Calculated properties

Task: estimate the r²SCAN result for YRuO4 (P21/c).
Answer: unit-cell volume (24 atoms) 283.7 Å³ and volume per atom 11.82 Å³

Task: estimate the PET-OMat-S (machine-learned potential) result for IrHf₃Si₄ (#6).
Answer: volume of the conventional unit cell 130.6 Å³, number of atoms in the cell 8 and volume per atom 16.32 Å³

Task: estimate the r²SCAN result for CsKAu (Cmcm).
Answer: unit cell volume 602.3 Å³ and number of atoms in the cell 12

Task: estimate the r²SCAN result for AlAuFeTa (#216) (remark: not the ground state).
Answer: cell volume V 247.6 Å³ and number of atoms in the cell 16

Task: estimate the HSE result for Mg4ScTi3Rh4Pt4 (P-42m).
Answer: unit-cell volume (16 atoms) 243.1 Å³

Task: estimate the PET-OMAD-S (machine-learned potential) result for Y₃GeS₂ (#164).
Answer: cell volume (6 atoms) 130.9 Å³ and volume per atom 21.81 Å³

Task: estimate the LDA result for MoGeSi (#107).
Answer: unit-cell volume (Z = 2) 82.77 Å³

Task: estimate the r²SCAN result for inverse Heusler Fe2CoSi (F-43m).
Answer: unit cell volume (Z = 4) 172.5 Å³

Task: estimate the r²SCAN+rVV10 result for NOPF₆ (#198).
Answer: cell volume V (Z = 4) 434.5 Å³

Task: estimate the r²SCAN result for GaNiHo (#62).
Answer: unit cell volume 208.7 Å³ and number of atoms in the cell 12

Q: What does r²SCAN give for NbV5Sn2 (P-4m2)?
A: The cell volume is 129.5 Å³ and the number of atoms in the cell is 8.

Q: What does r²SCAN give for RuMo₅Nb₆ (#71)?
A: The cell volume is 396.5 Å³, the number of formula units Z is 2 and the volume per atom is 16.52 Å³.

Q: What does r²SCAN give for HfCs₂Te₃O₁₂ (#166)?
A: The volume of the unit cell (hexagonal axes, Z = 3) is 827.8 Å³.

Q: What does GGA-PBE give for C15 Al₂Sc (#227)?
A: The unit-cell volume (24 atoms) is 436.8 Å³.

Task: estimate the rev-vdW-DF2 result for BiSe₂ (#12).
Answer: conventional cell volume (Z = 8) 665.7 Å³ and volume per atom 27.74 Å³

Q: What does GGA-PBEsol give for Hg₂PBr (#160)?
A: The conventional cell volume (hexagonal axes) is 350.9 Å³, the number of formula units Z is 3 and the volume per atom is 29.24 Å³.

Q: What does HSE give for MnVZr₂ (#166) (remark: doubtful: the cells may be in different spin or electronic states, so their differences needn't come from the stated change)?
A: The volume of the conventional unit cell (hexagonal axes) is 239.3 Å³, the number of formula units Z is 3 and the volume per atom is 19.95 Å³.

Task: estimate the r²SCAN result for LuMnCo4 (P63mc).
Answer: unit cell volume 161.9 Å³ and number of atoms in the cell 12

Q: What does GGA-PBEsol give for ScNaO₂ (#122)?
A: The conventional cell volume is 241.2 Å³ and the number of formula units Z is 4.

Q: What does r²SCAN give for Mg2Ge (Pnma)?
A: The conventional cell volume (Z = 4) is 238.0 Å³.

Q: What does GGA-PBEsol give for Cr₂Cu₂Ba₂TeS₅ (#6)?
A: The unit cell volume is 252.1 Å³, the number of formula units Z is 1 and the volume per atom is 21.01 Å³.

Task: estimate the r²SCAN result for Al₆W₂Nb (#21).
Answer: cell volume V (18 atoms) 281.7 Å³

Task: estimate the GGA-PBEsol result for Au6CuAl2 (Fmmm).
Answer: volume of the conventional unit cell (Z = 4) 569.4 Å³

Q: What does HSE give for GaNaO₂ (#33)?
A: The unit cell volume (16 atoms) is 211.7 Å³ and the volume per atom is 13.23 Å³.